Computed values

Crystal; Symmetry; Functional; Remark; Total spin moment [μB/formula unit]
MoPt₂Co; P4/mmm; LDA; -; 2.03
FeNi₃; P6₃/mmc; r2SCAN; -; 5.2
CaN₇; C2/m; r2SCAN; -; 0.00
Mg₆SiO₈; Fm3̄m; r²SCAN+rVV10; -; 0.00
lead iron tantalate; Pmm2; PBE; not the ground state; 4.50
Tl₅O₂; P3̄m1; vdW-DF3-opt2; -; 0.00
InMn2Rh3; P4/mmm; LDA (VWN); another spin order may be lower; 8.21
Sc4P3S; Pm-3m; r2SCAN; -; 0.00
RaBiO2Cl; Cmcm; r²SCAN+rVV10; -; 0.00
Fe₄IrCuGe₂; P4̄m2; rVV10; another spin order may be lower; 8.24
TaPt₂; Cmcm; r2SCAN; -; 0.00
SrEu3Mg4Bi8; Amm2; HSE06; another spin order may be lower; 21.00